DFT results

Task: estimate the r2SCAN+SOC result for Ge₄Pb₅Si₃ [P3m1].
Answer: unit cell volume (Z = 1) 344.0 Å³

Q: What does vdW-DF3-opt1 give for CMgZn [F4̄3m]?
A: The cell volume V (Z = 4) is 143.6 Å³.

Task: estimate the r2SCAN result for Mo₂PtTi₂ [I4/mmm].
Answer: unit cell volume 156.0 Å³ and number of atoms in the cell 10

Task: estimate the PBEsol result for GePbSi₂Sn₄ [Cm].
Answer: cell volume V 473.8 Å³ and number of formula units Z 2

Task: estimate the PET-OMat-S (machine-learned potential) result for AlMo8 [I4/mmm].
Answer: cell volume 281.7 Å³, number of formula units Z 2 and volume per atom 15.65 Å³

Q: What does MACE-MPA-0 (machine-learned potential) give for sodium lanthanum oxide [R3̄m]?
A: The unit cell volume (hexagonal axes, Z = 3) is 198.8 Å³.

Task: estimate the HSE06 result for Co₃MnNi₃Pt [P4mm] (remark: doubtful: the cell isn't fully relaxed).
Answer: unit cell volume (8 atoms) 100.9 Å³

Task: estimate the r2SCAN result for LaO₄Sr₃ [Pm3̄m].
Answer: cell volume (8 atoms) 136.2 Å³

Task: estimate the AM05 result for Al₂AuCu [P3̄m1].
Answer: conventional cell volume 65.53 Å³ and number of formula units Z 1

Task: estimate the PBEsol result for GaMoW [I4mm].
Answer: unit cell volume (6 atoms) 90.70 Å³

Q: What does HSE06 give for BaLi₂P₂ [I4/mmm]?
A: The cell volume (10 atoms) is 197.0 Å³.

Task: estimate the PBEsol result for Nb₃O₈Ti [P2/m].
Answer: unit cell volume (12 atoms) 135.6 Å³

Task: estimate the PBEsol result for cubic lutetium dihydride.
Answer: volume of the unit cell 121.8 Å³ and number of formula units Z 4

Q: What does PBE give for Al₂AsGa₂P₃ [Pm]?
A: The unit cell volume (8 atoms) is 174.7 Å³.

Q: What does r2SCAN give for rock-salt indium arsenide [Fm3̄m]?
A: The unit-cell volume (Z = 4) is 183.7 Å³ and the volume per atom is 22.96 Å³.

Task: estimate the PET-OMat-S (machine-learned potential) result for BeCu₂SnTe₄ [I4̄].
Answer: volume of the unit cell (Z = 2) 441.1 Å³

Task: estimate the r2SCAN result for Cd₂PbRb₄Sn [Amm2].
Answer: conventional cell volume (16 atoms) 680.6 Å³

Q: What does r2SCAN+U give for NbMoF8 [Cmmm]?
A: The cell volume is 256.2 Å³ and the number of atoms in the cell is 20.

Task: estimate the PBEsol result for CrN₅W₃Zr [R3m].
Answer: unit cell volume (hexagonal axes, Z = 3) 301.5 Å³

Task: estimate the r2SCAN result for In₃LaY [Cmcm].
Answer: volume of the conventional unit cell (Z = 4) 561.4 Å³

Task: estimate the r2SCAN+U result for Ac₃CrGa₂O₉ [P3̄m1].
Answer: unit-cell volume (15 atoms) 183.9 Å³

Q: What does rigid-ion Morse (force field) give for GeMgO₆SiZn [Cc]?
A: The cell volume is 469.1 Å³ and the number of formula units Z is 4.

Q: What does PBEsol give for L12 NbZn₃ [Pm3̄m]?
A: The cell volume V is 58.44 Å³, the number of formula units Z is 1 and the volume per atom is 14.61 Å³.

Q: What does r2SCAN+rVV10 give for Cr₄VW₃ [P4/mmm]?
A: The unit cell volume is 105.7 Å³, the number of formula units Z is 1 and the volume per atom is 13.21 Å³.

Q: What does vdW-DF3-opt2 give for CCaFO₃Rb [P6̄m2]?
A: The unit cell volume is 104.1 Å³ and the number of formula units Z is 1.

Task: estimate the r2SCAN+rVV10 result for Bi₂BrLiSr [I4/mmm].
Answer: volume of the conventional unit cell 576.0 Å³ and number of formula units Z 4

Task: estimate the r2SCAN result for Cu₂ZnZr [Fm3̄m].
Answer: unit cell volume (16 atoms) 233.8 Å³ and volume per atom 14.61 Å³

Task: estimate the r2SCAN result for Ba5AuGa5 [P-6m2].
Answer: unit cell volume (11 atoms) 335.5 Å³

Q: What does PET-OMat-S (machine-learned potential) give for GeSiSn₂ [P3m1]?
A: The volume of the unit cell is 115.9 Å³ and the number of formula units Z is 1.

Q: What does PBEsol give for rock-salt TaC [Fm-3m]?
A: The volume of the unit cell (8 atoms) is 87.72 Å³ and the volume per atom is 10.97 Å³.

Task: estimate the r2SCAN result for Re2CoN [P-6m2].
Answer: conventional cell volume (Z = 1) 45.60 Å³

Task: estimate the LDA result for CdCN2 [R-3m].
Answer: volume of the conventional unit cell (hexagonal axes, Z = 3) 151.1 Å³ and volume per atom 12.59 Å³